With r2SCAN, we obtain for the lanthanum ruthenium boride La₂Ru₅B₄ (Fmmm) a bulk modulus of 179 GPa.
With r2SCAN+rVV10, we obtain for the palladium gold fluoride Pd₂AuF₆ (C2/m) a bulk modulus of 31 GPa.